Computed values

SiO2 gate dielectric on Si(100), abrupt model by r2SCAN with dielectric-dependent hybrid r2SCAN band edges (remark: the glass was annealed by switching bonds; doubtful; this method missed its lab check) → barrier from the valence band of Si to the conduction band of SiO2 4.33 eV